Simulation summary

HSE06+SOC run on Mg2SeS (space group P-4m2), holes finished: highest power factor over relaxation time (300 K) = 31 ×10¹⁰ W/(m K² s), highest power factor over relaxation time (600 K) = 64 ×10¹⁰ W/(m K² s), highest power factor over relaxation time (900 K) = 82 ×10¹⁰ W/(m K² s)